* CsTlCO3 (C2/m): DFT (r2SCAN) unit cell volume 517.4 Å³, number of atoms in the cell 24, volume per atom 21.56 Å³
* NaLiTeO4 (I-4): DFT-PBEsol unit cell volume 229.2 Å³, number of atoms in the cell 14
* eta-Mn3N2 (I4/mmm): hybrid DFT (HSE06) unit cell volume 112.7 Å³, number of atoms in the cell 10
* MgFe3Pd12 (P4/mmm): DFT (r2SCAN) unit cell volume 233.1 Å³, number of formula units Z 1
* Ca4PI5 (C2/m): r2SCAN+rVV10 unit cell volume (Z = 2) 701.6 Å³
* MnHg2Ge2 (Fmmm): vdW-DF-C09 (remark: not the ground state) unit cell volume 383.7 Å³, number of atoms in the cell 20, volume per atom 19.19 Å³
* Sb4Se3Te3 (P2/m): PET-OMat-S+D3(BJ) (machine-learned potential) unit cell volume 289.8 Å³, number of formula units Z 1
* Ca4GeTe2S3 (C2): DFT (r2SCAN) unit cell volume (20 atoms) 535.5 Å³
* Zr2NiAs4 (P-4m2): PET-OMat-S (machine-learned potential) unit cell volume 127.2 Å³, number of atoms in the cell 7
* Ga2SeS5 (P1): r2SCAN+rVV10 unit cell volume (8 atoms) 194.0 Å³
* TiCo (Pm-3m): optB86b-vdW unit cell volume 25.75 Å³, number of atoms in the cell 2
* CdWS4 (I41/a): DFT-PBEsol (remark: doubtful: it relaxed to a cell whose proportions differ from the given one's by over 8%) unit cell volume (Z = 4) 606.2 Å³, volume per atom 25.26 Å³
* CsSc2ThTe2 (P4mm): DFT (r2SCAN) unit cell volume (Z = 1) 194.2 Å³
* zinc selenide (ZnSe): r2SCAN+D4 unit cell volume 179.6 Å³, number of formula units Z 4
* Sr5Ge4 (Pnma): DFT (r2SCAN) unit cell volume 1128 Å³, number of formula units Z 4
* ScTc4As2 (P42/mnm): DFT (r2SCAN) unit cell volume 221.1 Å³, number of formula units Z 2
* Cs3Sn4Cl12 (Im-3m): r2SCAN+rVV10 unit cell volume 1276 Å³, number of atoms in the cell 38
* half-Heusler ZrNiBi: MACE-MPA-0 (machine-learned potential) unit cell volume (12 atoms) 245.5 Å³, volume per atom 20.46 Å³
* Ag2HgSnSe2S2 (C2): DFT (r2SCAN) unit cell volume 422.1 Å³, number of formula units Z 2
* PdRhCo3 (Cmmm): PET-OMat-S (machine-learned potential) unit cell volume 250.2 Å³, number of formula units Z 4
* PaVB2 (Pnma): DFT (r2SCAN) unit cell volume (Z = 4) 200.6 Å³
* L11-ordered AuCu: EAM (force field) (remark: doubtful: it relaxed to a cell whose proportions differ from the given one's by over 8%) unit cell volume (hexagonal axes, Z = 3) 83.45 Å³, volume per atom 13.91 Å³
* Co7Al12 (P-1): DFT (r2SCAN) unit cell volume (Z = 1) 244.3 Å³, volume per atom 12.86 Å³
* magnesium antimonide (Mg3Sb2) (Ia-3): r2SCAN+rVV10 unit cell volume 2336 Å³, number of atoms in the cell 80, volume per atom 29.20 Å³